| Crystal | Symmetry | System | Functional | Volume [Å³ per atom] |
|---|---|---|---|---|
| TiGeO4 | I-4m2 | (001) in-plane biaxial strain of +1% | r2SCAN | 11 |
| ZnCaSr2N | P4/mmm | - | r²SCAN+rVV10 | 26 |
| PtV4 | R-3m | - | r2SCAN | 13 |